First-principles data

Formula & Symmetry & Case & Theory & Result \\
\hline
InLa6Mg5 & Cmmm & - & r2SCAN & nearest neighbours (La–Mg) 3.40 Å; nearest neighbours (La–In) 3.42 Å \\
interface of InAlAs (In content 81.25%) with In0.8125Ga0.1875As0.8125Sb0.1875, (001) orientation, at the in-plane lattice constant of InAs & - & - & HSE06 with spin–orbit coupling & electron barrier from the first layer into the second -0.192 eV; hole barrier from the first layer into the second -0.219 eV; calculated first layer's gap 0.589 eV; calculated second layer's gap 0.178 eV \\
La2Ti2O5S2 & I4/mmm & electrons & HSE06 with spin–orbit coupling & highest power factor over relaxation time (300 K) 9.4 ×10¹⁰ W/(m K² s); highest power factor over relaxation time (600 K) 19 ×10¹⁰ W/(m K² s); highest power factor over relaxation time (900 K) 27 ×10¹⁰ W/(m K² s) \\
chalcopyrite zinc tin diarsenide & - & (110) facet & r2SCAN & surface ionization energy 5.07 eV \\
In3BO3 & P63/m & - & r²SCAN+rVV10 & formation energy -1.51 eV/atom \\
Mg8PtSn2 & Immm & - & r2SCAN & bulk modulus 50 GPa \\
Ag2BiGeSe4 & Pmn21 & - & r²SCAN+rVV10 & field gradient Vzz (Ag) 10.0 ×10²¹ V/m²; field gradient's asymmetry (Ag) 0.36; field gradient Vzz (Bi) -74.7 ×10²¹ V/m²; field gradient's asymmetry (Bi) 0.21; quadrupole coupling size (Bi) 762 MHz; highest NQR line (Bi) 127 MHz \\
Ge2MnNa2Se6 & I4/mcm & - & r²SCAN+rVV10 & mean Bader charge (Na) 0.87 e; mean Bader charge (Mn) 1.13 e; mean Bader charge (Ge) 1.01 e; mean Bader charge (Se) -0.81 e \\